We ran r2SCAN+rVV10 on tetragonal Cu2ZnGeTe4 [I-42m, #121] and found that its daylight transmittance at a film thickness of 10 nm is 51 %, its localized surface plasmon resonance quality factor −ε1/ε2 at 633 nm is 0.00, its spectral reflectance at 633 nm is 29 %, its reflectance contrast between polarisations at 633 nm is 0 points and its red-green coordinate a* minus yellow-blue coordinate b* is -0.5.
When monoclinic Cu2HgSnSe2S2 [C2, #5] is calculated with r²SCAN, the daylight transmittance at a film thickness of 10 nm is 56 %, the localized surface plasmon resonance quality factor −ε1/ε2 at 633 nm is 0.00, the spectral reflectance at 633 nm is 28 %, the reflectance contrast between polarisations at 633 nm is 6 points and the red-green coordinate a* minus yellow-blue coordinate b* is -4.0.